Within HSE06 with spin–orbit coupling, electrons in orthorhombic YF3 (space group Pnma) is found to have a S (300 K, doping 1e+18 cm⁻³) of -728 uV/K, a S (300 K, doping 1e+19 cm⁻³) of -529 uV/K, a S (300 K, doping 1e+20 cm⁻³) of -332 uV/K and a S (300 K, doping 1e+21 cm⁻³) of -142 uV/K. Hf<sub>3</sub>Fe (space group Immm, orthorhombic) was studied in DFT-r2SCAN, where its density of states at the Fermi level with spin-orbit coupling equals 0.65 per eV per atom and its E<sub>coh</sub> (SOC) equals 5.68 eV atom⁻¹. Ta<sub>2</sub>RhAuCo<sub>2</sub>Cd<sub>2</sub> (space group P-4m2, tetragonal) (superlattice with a 1 + 1 repeat) was studied in MS-B86bl (remark: doubtful: it includes the strain energy of another functional's geometry), where its ΔE<sub>f</sub> equals 0.0 eV atom⁻¹. Ta<sub>3</sub>Te<sub>2</sub>Se<sub>4</sub> (space group P3m1, trigonal) was studied in r2SCAN+rVV10, where its maximum sphere-projected spin moment equals 0.43 Bohr magnetons. Within DFT-r2SCAN, C15 Laves phase BaPd<sub>2</sub> is found to have a real relative permittivity (n² − k²) at 633 nm of 5.9 and an imaginary part of the dielectric function at 633 nm of 25. NiPSe (space group P2<sub>1</sub>/c, monoclinic) was studied in DFT-HSE06, where its calculated bandgap energy equals 0.0 eV. Within DFT-r2SCAN, Y<sub>3</sub>Ga<sub>5</sub>HfO<sub>14</sub> (space group P321, trigonal) (remark: has imaginary modes) is found to have a high-frequency dielectric constant ε<sub>∞</sub> of 3.77, a refractive index (RI) of 1.94, a birefringence magnitude of 0.057, an optical reflectivity at photon energies below E<sub>g</sub> of 0.102, a clamped-ion polarisability of 32.4 Å³ per formula unit and a highest polar longitudinal optical phonon frequency of 751 cm⁻¹. Sc<sub>6</sub>Pd<sub>5</sub>Bi (space group Immm, orthorhombic) was studied in DFT-r2SCAN, where its Im ε<sub>inter</sub> at ħω = 0.5 eV equals 75, its Im ε<sub>inter</sub> at ħω = 0.75 eV equals 33, its Im ε<sub>inter</sub> at ħω = 1 eV equals 18, its Im ε<sub>inter</sub> at ħω = 1.25 eV equals 13, its Im ε<sub>inter</sub> at ħω = 1.5 eV equals 10 and its Im ε<sub>inter</sub> at ħω = 2 eV equals 7.2. Within HISS, FePb<sub>2</sub>C<sub>6</sub>N<sub>6</sub> (space group P-3, trigonal) is found to have a calculated minimum direct band gap of 5.329 eV. Within DFT-r2SCAN, Cu<sub>2</sub>HfIn (space group P6<sub>3</sub>/mmc, hexagonal) is found to have an Im ε<sub>inter</sub> at ħω = 0.5 eV of 16, an Im ε<sub>inter</sub> at ħω = 0.75 eV of 17, an Im ε<sub>inter</sub> at ħω = 1 eV of 20, an Im ε<sub>inter</sub> at ħω = 1.25 eV of 22, an Im ε<sub>inter</sub> at ħω = 1.5 eV of 22 and an Im ε<sub>inter</sub> at ħω = 2 eV of 26. Ca<sub>2</sub>AlSi (space group P2<sub>1</sub>/m, monoclinic) was studied in DFT-r2SCAN, where its mean interband ε″ (800–2500 nm) equals 9.3. A vacancy on the Cs sublattice in CsTaB<sub>2</sub>O<sub>6</sub> (space group Pmn2<sub>1</sub>, orthorhombic) was studied in DFT-HSE06 (remark: further charges may be stable), where its ε(0/-) − E<sub>v</sub> equals 0.95 eV and its E<sub>c</sub> − ε(0/-) equals 3.99 eV.